First-principles data

Within r²SCAN, CCoRh₂Y (space group P4/mmm) is found to have an electric field gradient (EFG) Vzz at rhodium nuclei of -3.16 ×10²¹ V/m², a quadrupole asymmetry parameter for rhodium of 0.75, an electric field gradient (EFG) Vzz at carbon nuclei of -0.72 ×10²¹ V/m² and a quadrupole asymmetry parameter for carbon of 0.00.
Within r2SCAN+rVV10, NpRb₂SrTe₄ (space group P2/m) is found to have an electric field gradient (EFG) Vzz at strontium nuclei of 1.79 ×10²¹ V/m², a quadrupole asymmetry parameter for strontium of 0.61, a magnitude of the Sr quadrupole coupling constant of 13.2 MHz and a Sr NQR frequency ν_NQR (highest line) of 2.14 MHz.
CuSmSn (space group P6₃/mmc) was studied in r²SCAN, where its electric field gradient (EFG) Vzz at copper nuclei equals 5.00 ×10²¹ V/m², its quadrupole asymmetry parameter for copper equals 0.00, its magnitude of the Cu quadrupole coupling constant equals 26.6 MHz, its Cu NQR frequency ν_NQR (highest line) equals 13.3 MHz, its electric field gradient (EFG) Vzz at tin nuclei equals 1.44 ×10²¹ V/m² and its quadrupole asymmetry parameter for tin equals 0.00.
Within r²SCAN, GeMg₂Rh₄Ti (space group P4/mmm) is found to have an electric field gradient (EFG) Vzz at germanium nuclei of 0.00 ×10²¹ V/m².
Ca₄Co₇FeO₂₄Sr₄ (space group Cm) was studied in r2SCAN+U, where its electric field gradient (EFG) Vzz at iron nuclei equals 4.83 ×10²¹ V/m² and its quadrupole asymmetry parameter for iron equals 0.10.
Within r2SCAN+U, Cu6MgOF11 (space group P1) is found to have an electric field gradient (EFG) Vzz at magnesium nuclei of 1.17 ×10²¹ V/m², a quadrupole asymmetry parameter for magnesium of 0.94, a magnitude of the Mg quadrupole coupling constant of 5.63 MHz, a Mg NQR frequency ν_NQR (highest line) of 1.50 MHz, an electric field gradient (EFG) Vzz at oxygen nuclei of -5.48 ×10²¹ V/m² and a quadrupole asymmetry parameter for oxygen of 0.64.
Cu₂Hf₂Sn (space group P4/mbm) was studied in r²SCAN, where its electric field gradient (EFG) Vzz at hafnium nuclei equals -25.0 ×10²¹ V/m², its quadrupole asymmetry parameter for hafnium equals 0.50, its magnitude of the Hf quadrupole coupling constant equals 2035 MHz, its Hf NQR frequency ν_NQR (highest line) equals 424 MHz, its electric field gradient (EFG) Vzz at copper nuclei equals 5.14 ×10²¹ V/m² and its quadrupole asymmetry parameter for copper equals 0.86.
Ag₂Au₇Ge₂ (space group Immm) was studied in r²SCAN, where its electric field gradient (EFG) Vzz at silver nuclei equals -2.45 ×10²¹ V/m², its quadrupole asymmetry parameter for silver equals 0.48, its electric field gradient (EFG) Vzz at germanium nuclei equals 2.58 ×10²¹ V/m², its magnitude of the Ge quadrupole coupling constant equals 12.2 MHz and its Ge NQR frequency ν_NQR (highest line) equals 2.02 MHz.
InMg₂Rh (space group P4/mmm) was studied in r²SCAN, where its electric field gradient (EFG) Vzz at magnesium nuclei equals 0.66 ×10²¹ V/m², its quadrupole asymmetry parameter for magnesium equals 0.00, its magnitude of the Mg quadrupole coupling constant equals 3.19 MHz, its Mg NQR frequency ν_NQR (highest line) equals 0.957 MHz, its electric field gradient (EFG) Vzz at rhodium nuclei equals 6.56 ×10²¹ V/m² and its quadrupole asymmetry parameter for rhodium equals 0.00.
Within r²SCAN, PdRhSi₂Sr (space group I4̄m2) is found to have an electric field gradient (EFG) Vzz at palladium nuclei of 2.42 ×10²¹ V/m², a quadrupole asymmetry parameter for palladium of 0.00, a magnitude of the Pd quadrupole coupling constant of 38.6 MHz, a Pd NQR frequency ν_NQR (highest line) of 11.6 MHz, an electric field gradient (EFG) Vzz at silicon nuclei of 1.84 ×10²¹ V/m² and a quadrupole asymmetry parameter for silicon of 0.94.
Within r2SCAN+rVV10, AgAs₂F₁₂ (space group P1̄) is found to have an electric field gradient (EFG) Vzz at silver nuclei of -22.9 ×10²¹ V/m², a quadrupole asymmetry parameter for silver of 0.16, an electric field gradient (EFG) Vzz at arsenic nuclei of 3.93 ×10²¹ V/m², a quadrupole asymmetry parameter for arsenic of 0.81, a magnitude of the As quadrupole coupling constant of 29.6 MHz and an As NQR frequency ν_NQR (highest line) of 16.3 MHz.
Within r²SCAN, AlB₂Co₅Ta₂ (space group P4/mbm) is found to have an electric field gradient (EFG) Vzz at tantalum nuclei of 17.7 ×10²¹ V/m², a quadrupole asymmetry parameter for tantalum of 0.32, a magnitude of the Ta quadrupole coupling constant of 1357 MHz, a Ta NQR frequency ν_NQR (highest line) of 288 MHz, an electric field gradient (EFG) Vzz at aluminum nuclei of 0.46 ×10²¹ V/m² and a quadrupole asymmetry parameter for aluminum of 0.00.
Within r²SCAN, Ga₇Pd₃ (space group Im3̄m) is found to have an electric field gradient (EFG) Vzz at palladium nuclei of -5.56 ×10²¹ V/m², a quadrupole asymmetry parameter for palladium of 0.00, a magnitude of the Pd quadrupole coupling constant of 88.7 MHz and a Pd NQR frequency ν_NQR (highest line) of 26.6 MHz.
CdLiPS₄ (space group I4̄) was studied in r²SCAN, where its electric field gradient (EFG) Vzz at phosphorus nuclei equals 0.25 ×10²¹ V/m², its quadrupole asymmetry parameter for phosphorus equals 0.00, its electric field gradient (EFG) Vzz at sulfur nuclei equals 18.5 ×10²¹ V/m², its quadrupole asymmetry parameter for sulfur equals 0.43, its magnitude of the S quadrupole coupling constant equals 31.0 MHz and its S NQR frequency ν_NQR (highest line) equals 16.0 MHz.
Within r²SCAN, C₂Cr₃Ge₂Ti (space group P3m1) is found to have an electric field gradient (EFG) Vzz at titanium nuclei of 0.68 ×10²¹ V/m², a quadrupole asymmetry parameter for titanium of 0.00, a magnitude of the Ti quadrupole coupling constant of 4.08 MHz and a Ti NQR frequency ν_NQR (highest line) of 0.874 MHz.
Within r²SCAN, VCrGe (space group Pnma) is found to have an electric field gradient (EFG) Vzz at vanadium nuclei of 0.41 ×10²¹ V/m², a quadrupole asymmetry parameter for vanadium of 0.64, a magnitude of the V quadrupole coupling constant of 0.513 MHz, a V NQR frequency ν_NQR (highest line) of 0.105 MHz, an electric field gradient (EFG) Vzz at chromium nuclei of 2.89 ×10²¹ V/m² and a quadrupole asymmetry parameter for chromium of 0.43.